Computed values

Formula, Symmetry, Functional, Result
Zr3TaNi2, Fmm2, r2SCAN, ε2 at 3 eV excluding the intraband (Drude) term 16; ε2 at 5 eV excluding the intraband (Drude) term 8.5
BaAu9Zn3, C2/m, r2SCAN, ε2 at 0.5 eV excluding the intraband (Drude) term 86; ε2 at 0.75 eV excluding the intraband (Drude) term 59; ε2 at 1 eV excluding the intraband (Drude) term 44; ε2 at 1.25 eV excluding the intraband (Drude) term 34; ε2 at 1.5 eV excluding the intraband (Drude) term 30; ε2 at 2 eV excluding the intraband (Drude) term 14
Ho₂Te₅, Cmcm, r2SCAN+rVV10, ε2 at 3 eV excluding the intraband (Drude) term 8.2; ε2 at 5 eV excluding the intraband (Drude) term 11
MgBaSb₂, I4/mmm, r2SCAN+rVV10, ε2 at 3 eV excluding the intraband (Drude) term 10; ε2 at 5 eV excluding the intraband (Drude) term 8.8
Zr5Si3P, P63/mcm, r2SCAN, ε2 at 0.5 eV excluding the intraband (Drude) term 41; ε2 at 0.75 eV excluding the intraband (Drude) term 32; ε2 at 1 eV excluding the intraband (Drude) term 30; ε2 at 1.25 eV excluding the intraband (Drude) term 25; ε2 at 1.5 eV excluding the intraband (Drude) term 24; ε2 at 2 eV excluding the intraband (Drude) term 21
Ga₂AgSc₂, C2/m, r2SCAN, ε2 at 3 eV excluding the intraband (Drude) term 9.9; ε2 at 5 eV excluding the intraband (Drude) term 11
Zr₅Si₃Bi, P6₃/mcm, r2SCAN, ε2 at 0.5 eV excluding the intraband (Drude) term 47; ε2 at 0.75 eV excluding the intraband (Drude) term 40; ε2 at 1 eV excluding the intraband (Drude) term 35; ε2 at 1.25 eV excluding the intraband (Drude) term 28; ε2 at 1.5 eV excluding the intraband (Drude) term 28; ε2 at 2 eV excluding the intraband (Drude) term 21
Rh₅Y, P6/mmm, r2SCAN, ε2 at 3 eV excluding the intraband (Drude) term 16; ε2 at 5 eV excluding the intraband (Drude) term 6.7
InTaRh₂, I4/mmm, r2SCAN, ε2 at 3 eV excluding the intraband (Drude) term 19; ε2 at 5 eV excluding the intraband (Drude) term 11
Ga₂Zn₃Mg₈, Cmmm, r2SCAN, ε2 at 3 eV excluding the intraband (Drude) term 12; ε2 at 5 eV excluding the intraband (Drude) term 2.1
BiIn₉Mg₂, P4/mmm, r2SCAN, ε2 at 3 eV excluding the intraband (Drude) term 5.3; ε2 at 5 eV excluding the intraband (Drude) term 1.2
Zn₃NiY₄, P4/mmm, r2SCAN, ε2 at 0.5 eV excluding the intraband (Drude) term 56; ε2 at 0.75 eV excluding the intraband (Drude) term 35; ε2 at 1 eV excluding the intraband (Drude) term 27; ε2 at 1.25 eV excluding the intraband (Drude) term 13; ε2 at 1.5 eV excluding the intraband (Drude) term 12; ε2 at 2 eV excluding the intraband (Drude) term 13
Y2ZnSb, Amm2, r2SCAN+rVV10, ε2 at 0.5 eV excluding the intraband (Drude) term 49; ε2 at 0.75 eV excluding the intraband (Drude) term 25; ε2 at 1 eV excluding the intraband (Drude) term 14; ε2 at 1.25 eV excluding the intraband (Drude) term 11; ε2 at 1.5 eV excluding the intraband (Drude) term 7.8; ε2 at 2 eV excluding the intraband (Drude) term 11
LaRh2PdB, P4/mmm, r2SCAN, ε2 at 0.5 eV excluding the intraband (Drude) term 9.4; ε2 at 0.75 eV excluding the intraband (Drude) term 12; ε2 at 1 eV excluding the intraband (Drude) term 15; ε2 at 1.25 eV excluding the intraband (Drude) term 19; ε2 at 1.5 eV excluding the intraband (Drude) term 23; ε2 at 2 eV excluding the intraband (Drude) term 27
Ga₂ZnIr₂NiHf₃, Amm2, r2SCAN, ε2 at 0.5 eV excluding the intraband (Drude) term 58; ε2 at 0.75 eV excluding the intraband (Drude) term 41; ε2 at 1 eV excluding the intraband (Drude) term 28; ε2 at 1.25 eV excluding the intraband (Drude) term 19; ε2 at 1.5 eV excluding the intraband (Drude) term 30; ε2 at 2 eV excluding the intraband (Drude) term 22
Cu2AgGa8, C2/m, r2SCAN, ε2 at 3 eV excluding the intraband (Drude) term 11; ε2 at 5 eV excluding the intraband (Drude) term 3.9
SrPd6Sn4, P-6m2, r2SCAN, ε2 at 0.5 eV excluding the intraband (Drude) term 82; ε2 at 0.75 eV excluding the intraband (Drude) term 57; ε2 at 1 eV excluding the intraband (Drude) term 48; ε2 at 1.25 eV excluding the intraband (Drude) term 29; ε2 at 1.5 eV excluding the intraband (Drude) term 14; ε2 at 2 eV excluding the intraband (Drude) term 14
Pt₃Nb₅, Cmmm, r2SCAN, ε2 at 0.5 eV excluding the intraband (Drude) term 104; ε2 at 0.75 eV excluding the intraband (Drude) term 77; ε2 at 1 eV excluding the intraband (Drude) term 66; ε2 at 1.25 eV excluding the intraband (Drude) term 49; ε2 at 1.5 eV excluding the intraband (Drude) term 38; ε2 at 2 eV excluding the intraband (Drude) term 26
ordered W₀.₅Mo₀.₅MnP₂, P-6m2, r2SCAN, ε2 at 3 eV excluding the intraband (Drude) term 15; ε2 at 5 eV excluding the intraband (Drude) term 12
ScLa₃Si₂, Immm, r2SCAN, ε2 at 3 eV excluding the intraband (Drude) term 13; ε2 at 5 eV excluding the intraband (Drude) term 6.5
CaPd3Bi2, C2/m, r2SCAN, ε2 at 3 eV excluding the intraband (Drude) term 11; ε2 at 5 eV excluding the intraband (Drude) term 6.8
Sc₂YGeC, P4/mmm, r2SCAN, ε2 at 0.5 eV excluding the intraband (Drude) term 0.24; ε2 at 0.75 eV excluding the intraband (Drude) term 4.4; ε2 at 1 eV excluding the intraband (Drude) term 17; ε2 at 1.25 eV excluding the intraband (Drude) term 16; ε2 at 1.5 eV excluding the intraband (Drude) term 19; ε2 at 2 eV excluding the intraband (Drude) term 14
Pt₂CoTe₆, C2/m, r2SCAN+rVV10, ε2 at 3 eV excluding the intraband (Drude) term 13; ε2 at 5 eV excluding the intraband (Drude) term 8.8
BaCu2Ga2Al, Cmcm, r2SCAN, ε2 at 3 eV excluding the intraband (Drude) term 15; ε2 at 5 eV excluding the intraband (Drude) term 6.5